Compound & Symmetry & Method & Remark & Result \\
\hline
orthorhombic RbKIBr & Pmmn & DFT-PBE & - & unit cell volume 440.2 Å³; number of atoms in the cell 8; volume per atom 55.03 Å³ \\
hexagonal hafnium oxysulfide & P6$_{3}$mc & r2SCAN+rVV10 & - & unit cell volume (Z = 2) 102.3 Å³ \\
ICl & P21/c & BEEF-vdW & doubtful: it relaxed to a cell whose proportions differ from the given one's by over 8% & unit cell volume 663.4 Å³; number of formula units Z 8; volume per atom 41.46 Å³ \\
vacancy-ordered double perovskite cesium hexaiodohafnate & - & DFT (r2SCAN) & - & unit cell volume 1642 Å³; number of atoms in the cell 36 \\